formula, theory, remark, result
In2AsP(001)/Pt2Ge interface, r2SCAN with HSE06 band edges, this method failed a lab check: a barrier's change between two contacts on one III–V crystal; this method failed a lab check: a barrier's change between two nitrides or other such compounds on Si or Ge, Schottky barrier height for electrons 0.25 eV; Schottky barrier height for holes 0.50 eV
YIr on InP(001), r2SCAN with HSE06 band edges, this method failed its lab check, Schottky barrier height for electrons 0.12 eV; Schottky barrier height for holes 1.21 eV
InAs(100)/Ru2Si interface, r2SCAN with HSE06 band edges, this method failed a lab check: a barrier's change between two contacts on one III–V crystal; this method failed a lab check: a barrier's change between two nitrides or other such compounds on Si or Ge, Schottky barrier height for electrons -0.530 eV; Schottky barrier height for holes 0.779 eV
trigonal PtSe2(0001) on rhombohedral Al2O3(0001), r2SCAN+rVV10 with HSE06 band edges, this method failed a lab check: a barrier's change between two metals on one substrate, Schottky barrier height for electrons 5.99 eV; Schottky barrier height for holes 2.21 eV
6H-SiC(000-1)/Hf2Ga3 interface, r2SCAN with HSE06 band edges, this method failed its lab check, Schottky barrier height for electrons 0.49 eV; Schottky barrier height for holes 2.42 eV
a-BeZrO3 on GaN, r2SCAN with hybrid band edges, a learned potential made the glass; this method failed a lab check: barrier for electrons, electron tunneling barrier 1.714 eV
6H-SiC(0001)/CaMg2 interface, r2SCAN with HSE06 band edges, this method failed its lab check, Schottky barrier height for electrons 1.01 eV; Schottky barrier height for holes 1.90 eV
WC on β-Ga2O3(001), r2SCAN with HSE06 band edges, this method failed its lab check, Schottky barrier height for electrons 0.67 eV; Schottky barrier height for holes 3.52 eV
Im-3m W(111) on P63/m Ca5P3O12F(0001), r2SCAN+rVV10 with HSE06 band edges, this method failed a lab check: a barrier's change between two metals on one substrate, Schottky barrier height for electrons 2.83 eV; Schottky barrier height for holes 4.71 eV
Fm-3m Pt(100) on C2/m Ga4GeO8(20-1), r2SCAN+rVV10 with HSE06 band edges, this method failed a lab check: a barrier's change between two metals on one substrate, Schottky barrier height for electrons -0.0972 eV; Schottky barrier height for holes 4.35 eV
1L-WSi2N4 on a MoSi2(110) electrode, r2SCAN+rVV10 with HSE06 band edges, "this method failed a lab check: a barrier's change between two contacts, against spectra", Schottky barrier height for electrons 0.813 eV; Schottky barrier height for holes 1.88 eV
hexagonal Lu(10-10) on monoclinic SrGa4O7(110), r2SCAN+rVV10 with HSE06 band edges, this method failed a lab check: a barrier's change between two metals on one substrate, Schottky barrier height for electrons 0.08 eV; Schottky barrier height for holes 4.29 eV